DFT results

Compound	Space group	Theory	Electronic permittivity	Ionic permittivity	Refractive index	Birefringence	Reflectance below the gap	Electronic polarisability [Å³ per formula unit]
C10H16Li4N2O10	P-1	r2SCAN and r2SCAN+rVV10	2.48	1.79	1.57	0.100	0.050	27.5
In4AsP3	Amm2	r2SCAN and r2SCAN+rVV10	10.3	2.90	3.20	0.004	0.275	37.7